Computed values

formula  space group  case  functional  remark  result
Sc5HfN4  C2/m  interstitial O  r²SCAN  -  O binding energy (one added atom) 6.98 eV; relaxation volume of one O interstitial -3.2 Å3; total magnetic moment of the cell with one extra O atom relative to the pristine cell 0.00 μ_B
Mg$_{3}$BN$_{3}$  P6$_{3}$/mmc  O in an interstitial position  r²SCAN  may include the filling of a band  O binding energy (one added atom) -0.03 eV
Zr4CN3  R-3m  interstitial O  r²SCAN  -  O binding energy (one added atom) 1.14 eV; relaxation volume of one O interstitial 11.4 Å3; total magnetic moment of the cell with one extra O atom relative to the pristine cell 0.00 μ_B